When a neutral Zr vacancy in Zr6Ru7Ga16 in Fm-3m, cubic (Zr-rich chemical potentials) is calculated with DFT-r2SCAN, the formation energy is 2.01 eV.

When a neutral Mg vacancy (site 1 of 2) in Mg2Y3 in P4/mmm (40-atom cell, Y-rich) is calculated with r2SCAN+SOC (remark: doubtful: it includes the strain energy of another functional's geometry), the formation energy is 1.51 eV.

We ran DFT-r2SCAN on a neutral Hf vacancy in HfTiGe in P4/nmm, tetragonal (24-atom simulation cell, with respect to the elemental phases) and found that its formation energy is 4.01 eV.

When a neutral Zr interstitial in Hf2Zr2Co2In5 in P2/m (33-atom cell, from the pure elements) is calculated with SevenNet-0 (machine-learned potential) (remark: doubtful: a label or description may not fit the structure that was computed), the formation energy is 1.67 eV.

We ran r2SCAN+rVV10 on a neutral Ag vacancy in AgHg2InTe4 in I-42m, tetragonal (Ag-rich chemical potentials) and found that its formation energy is 0.37 eV.

We ran DFT-PBEsol on a neutral N interstitial in Ba4In2O in P21/m (28-atom cell, from the pure elements) and found that its formation energy is -0.77 eV.

When a neutral Sc vacancy in LaScGe in I4/mmm, tetragonal (Sc-rich chemical potentials) is calculated with DFT-r2SCAN, the formation energy is 1.41 eV.

When a neutral Se vacancy in Rb2Ag2ZrSe2Te2 in C2, monoclinic (36-atom simulation cell, with respect to the elemental phases) is calculated with PET-OMat-S (machine-learned potential), the formation energy is 3.15 eV.

When neutral antisite Zn on the Hg sublattice in HgZn2SSe2 in Cm, monoclinic (36-atom simulation cell, with respect to the elemental phases) is calculated with DFT-PBEsol, the formation energy is -0.97 eV.

When a neutral Ga vacancy in Sr3Pt2Ga in Pnma, orthorhombic (Ga-rich chemical potentials) is calculated with DFT-r2SCAN, the formation energy is 1.31 eV.

We ran DFT-PBEsol on a neutral Ta vacancy in TaSi2 in P3212 (27-atom cell, Ta-rich) and found that its formation energy is 3.59 eV.

When a neutral Ga vacancy (site 2 of 2) in MgAg5Ga6 in C2/m, monoclinic (36-atom simulation cell, with respect to the elemental phases) is calculated with r2SCAN+SOC (remark: doubtful: it includes the strain energy of another functional's geometry), the formation energy is 0.25 eV.

When a neutral F vacancy (site 1 of 2) in Cd4OF6 in P42/nmc, tetragonal (44-atom simulation cell, with respect to the elemental phases) is calculated with DFT-PBEsol, the formation energy is 3.85 eV.

We ran BEEF-vdW on neutral antisite Cu on the Ge sublattice (site 2 of 3) in Ca2Cu3ZnGe4 in P-4m2, tetragonal (30-atom simulation cell, with respect to the elemental phases) (remark: doubtful: it includes the strain energy of another functional's geometry) and found that its formation energy is 0.12 eV.

When a neutral Ag vacancy in YScAgIn in F-43m, cubic (32-atom simulation cell, with respect to the elemental phases) is calculated with r2SCAN+SOC, the formation energy is 1.17 eV.

When a neutral Al vacancy (site 2 of 2) in Sc4Al3N7 in C2/m (42-atom cell, from the pure elements) is calculated with MS-B86bl (remark: doubtful: it includes the strain energy of another functional's geometry), the formation energy is 8.02 eV.